{"formula": "InGaAlN3", "sg": "P3m1, trigonal", "case": "under 2.5 GPa pressure", "xc": "LMBJ", "theoretical VBM–CBM gap [eV]": 1.85}
{"formula": "La4IrPt2", "sg": "C2/m, monoclinic", "xc": "r2SCAN meta-GGA", "shear modulus [GPa]": 15.1, "Young's modulus (Y) [GPa]": 40.5, "Poisson's ratio": 0.34, "crystallographic density Dx [g/cm3]": 9.02}
{"formula": "TlCaCeBr6", "sg": "P-31c, trigonal", "xc": "r²SCAN+U", "V/N [A^3/atom]": 38.6}
{"formula": "Cs3NaTe4", "sg": "Immm", "case": "(010) surface, 9.7 Å film", "xc": "SCAN+rVV10", "work function Φ [eV]": 3.59}